crystal  symmetry  system  functional  result
Pt2GeO6  C2/m  electrons  HSE06 + SOC  max. power factor/τ (T = 300 K) 6.1 ×10¹⁰ W/(m K² s); max. power factor/τ (T = 600 K) 21 ×10¹⁰ W/(m K² s); max. power factor/τ (T = 900 K) 39 ×10¹⁰ W/(m K² s)
strontium borohydride  Pbcn  holes  HSE06 + SOC  highest power factor normalised by the relaxation time at room temperature with a Seebeck coefficient of magnitude no less than 100 microvolts per K 7.3 ×10¹⁰ W/(m K² s)
Ba2Ge5Si3O18  P-6  electrons  HSE06 + SOC  max. power factor/τ (T = 300 K) 2.8 ×10¹⁰ W/(m K² s); max. power factor/τ (T = 600 K) 7.6 ×10¹⁰ W/(m K² s); max. power factor/τ (T = 900 K) 13 ×10¹⁰ W/(m K² s)
La1 Nb3 O9  P2_1/m  mobile electrons  HSE06 + SOC  max. power factor/τ (T = 300 K) 13 ×10¹⁰ W/(m K² s); max. power factor/τ (T = 600 K) 33 ×10¹⁰ W/(m K² s); max. power factor/τ (T = 900 K) 49 ×10¹⁰ W/(m K² s)